DFT results

monoclinic KCdMnCl5 in C2/c
functional: r2SCAN+U+rVV10
largest spin magnetic moment in an atom-centered sphere: 4.33 μ_B